First-principles data

Compound; Space group; Case; Functional; Remark; Result
Ca2SiS4; Pnma; (010) surface, ending in half a plane of Ca over S, from the bulk band edges; HSE06; -; surface ionization energy 5.8 eV
Hg4SSeTe2; R3m; -; PET-OMat-S (machine-learned potential); -; "elastic constant C44 11.93 GPa; Poisson's ratio (Hill average) 0.335; longitudinal speed of sound in a polycrystal 2.716 km/s; transverse speed of sound in a polycrystal 1.354 km/s; elastic Debye temperature 141.3 K"
FIrS; P3m1; -; HSE06 + spin-orbit coupling; -; undoped Seebeck coefficient with scattering by density of states (900 K) 639 μV/K
Cd4Se3Te; Pmm2; -; r2SCAN; signs depend on the cell's orientation; "second-harmonic coefficient (d32) -41.9 pm/V; second-harmonic coefficient (d31) 41.7 pm/V; second-harmonic coefficient (d33) -0.45 pm/V"
a-Al2O3–SiO2–Sc2O3 (30.1 mol% Al2O3, 49.6 mol% SiO2, 20.3 mol% Sc2O3); -; -; a learned potential; -; "density 2.885 g/cm³; number density 78.699 atoms/nm³; mean coordination of the cations 4.616"
NbMnCoRu; F-43m; -; r2SCAN; -; "mean Bader basin volume (Nb) 13.2 Å³; mean Bader basin volume (Mn) 11.2 Å³; mean Bader basin volume (Co) 13.6 Å³; mean Bader basin volume (Ru) 18.5 Å³"
Ca2Au3Si; Pmm2; -; r2SCAN; -; "reflectance (450 nm) 48 %; reflectance (550 nm) 47 %; reflectance (633 nm) 52 %; reflectance (650 nm) 53 %"
Mg3NiSc4; P4/mmm; -; r2SCAN; -; "mean Bader basin volume (Sc) 16.8 Å³; mean Bader basin volume (Mg) 25.3 Å³; mean Bader basin volume (Ni) 28.6 Å³"
MgSSe2Zn2; I-4m2; +3% biaxial strain in the (100) plane; PBEsol; -; volume 23 Å³ per atom
Fe2PdPt9; P4/mmm; -; r2SCAN; -; energy of formation -0.2 eV per atom
AlBN2; Cm; +0.75% biaxial strain in the (001) plane; r2SCAN+rVV10; -; "longest distance from N to its first shell of neighbours 1.517 Å; strain normal to the (001) plane -0.216 %"
amorphous Si72Al28 oxynitride with 37% N; -; -; r2SCAN; a learned potential made the glass; static dielectric constant 6.728